Simulation summary

1. BeO(101̄0) with a Ni₃B(010) overlayer: r2SCAN+rVV10 (remark: this method failed a lab check: work of separation) work of separation 1.86 J m-2
2. Cu₃AsS₄(110) with an AlGaN₂(010) [wurtzite (10-10)] overlayer: r2SCAN+rVV10 work of separation 1.03 J m-2, minimum atom–atom distance between film and substrate 1.76 Å, interface dipole potential step ΔV -0.237 eV
3. triclinic BaBiVO₅ in P1̄: r2SCAN meta-GGA static dielectric constant ε0 15.1
4. hexagonal palladium in P6̄2m: DFT (PBEsol) E_form 0.05 eV per atom
5. orthorhombic LiScCrAs₂ in Pnma: r2SCAN+rVV10 calculated min. direct gap 0.76 eV
6. monoclinic CoZrBr₆ in C2/c, T = 300 K: r2SCAN+U+rVV10 median free path of the heat carriers 16 nm, median group speed of heat-conducting phonon modes 1.5 km/s, median τph (heat carriers) 9.4 ps
7. double perovskite NaLa₂TaO₆: r2SCAN+rVV10 calculated band-gap energy 4.60 eV
8. tetragonal BiSbOS₂ in P4/nmm: r2SCANh calculated lowest direct band-gap energy E_dir 0.686 eV
9. orthorhombic Li₇Sr₂CuN₄ in Imm2: HSE06 hybrid DFT calculated min. direct gap 1.56 eV, calculated E_gap with SO coupling 1.39 eV
10. monoclinic Tl₃Ce₂YSe₆ in C2/m: r2SCAN+rVV10 principal component of the electric field gradient at the yttrium site 0.82 ×10²¹ V/m², ηQ(Y) 0.54
11. Ba3Si6O12N2 in P-3: r2SCAN meta-GGA E_form -2.93 eV per atom
12. ilmenite-type zinc metastannate in R3̄, Sn monovacancy, in the growth environment that most promotes this defect: r2SCAN with HSE06 band edges (remark: further charges may be stable) formation energy at the VBM for charge state +1 4.49 eV, formation energy at the VBM for charge state 0 6.26 eV, formation energy at the VBM for charge state -1 8.60 eV, formation energy at the VBM for charge state -2 10.62 eV, formation energy at the VBM for charge state -3 13.01 eV, formation energy at the VBM for charge state -4 15.69 eV
13. orthorhombic La₂CdO₄ in Cmce: HSE06 hybrid DFT strong-absorption onset (α = 10 μm⁻¹) 5.321 eV, optical reflectance for 589 nm light 13.23 %, refractive index at a wavelength of 589 nm 2.143, absorption index k at 589 nm 0.000, refractive index at a wavelength of 193 nm 3.057, absorption index k at 193 nm 0.845
14. tetragonal Sr₂GaNbO₆ in I4/m, F on the O site, site multiplicity 8, Wyckoff letter h, frac. coords 0.22 0.28 0: r2SCAN with HSE06 band edges (remark: further charges may be stable) (+1/0) thermodynamic transition level above the valence band edge 4.00 eV, (+1/0) thermodynamic transition level below the conduction band edge 0.96 eV
15. orthorhombic Cs₄V₂O₃S₄ in Pnma: r2SCAN+rVV10 shortest V–O bond length 1.63 Å, shortest V–S bond length 2.15 Å, shortest Cs–O bond length 2.98 Å
16. tetragonal ditantalum silicide in I4/mcm: r2SCAN meta-GGA a-axis resistivity at room temperature 43 micro-ohm cm, resistivity parallel to c at room temperature 27 micro-ohm cm [observed: resistivity 124 μΩ cm (C16), resistivity 124 μΩ cm (293 K)]
17. orthorhombic ordered Cd₀.₆Hg₀.₄S in Imm2, +0.75% (001) biaxial strain: r2SCAN meta-GGA calculated band-gap energy 0.70 eV
18. monoclinic Bi₃CuS₅ in C2/m, free carriers (electrons): r2SCAN+SOC (remark: The undoped crystal's own electrons and holes change the coefficient by 10 μV/K or more up to 10¹⁹ per cm³ at 300 K, up to 10²⁰ at 600 K and up to 10²⁰ at 900 K, and the second set's often at heavier doping and lower temperature too. Those values hang on the gap, and on giving electrons and holes the same relaxation time. r2SCAN usually makes a gap too narrow. HSE06 gives these bands a gap of 0.38 eV) maximum power factor divided by relaxation time at room temperature 3.7 ×10¹⁰ W/(m K² s), maximum power factor divided by relaxation time at 600 K 6.9 ×10¹⁰ W/(m K² s), maximum power factor divided by relaxation time at 900 K 10 ×10¹⁰ W/(m K² s)
19. monoclinic WSn₃S₃Se₅ in Pm: rev-vdW-DF2 ρ_calc 5.799 g cm⁻³, average nearest-neighbor distance 2.579 Å, a 5.986 Å, b lattice parameter 3.689 Å, unit cell dimension c 13.38 Å, angle between the a and c axes of the conventional cell 92.14 °
20. a-SiO₂/a-HfO₂ interface with Ca–Tm oxide interlayer (cation ratio 75:25): r2SCAN meta-GGA (remark: a learned potential made the glass) ΔVth -0.777 V, increase in stack thickness 2.16 Å, per-cation energy referenced to the corresponding crystalline oxide -0.443 eV
21. amorphous Al50Ca34B16 oxynitride with 38% N: r2SCAN+rVV10 (remark: a learned potential made the glass) electronic contribution to the dielectric constant 3.33, ε_static 10.6
22. TiNiSi-type LaPdSn, (001) slab, 15.8 Å thin film: r2SCAN meta-GGA surface energy per unit area 1.24 J m-2
23. tetragonal KAg₂SbS₄ in I4̄2m: r2SCAN+rVV10 (remark: has imaginary modes; without LO-TO splitting) ω_max(Γ) 379 cm^-1
24. monoclinic K₂AgPu₃O₁₂ in C2/m: r2SCAN meta-GGA volume 16.2 Å3/atom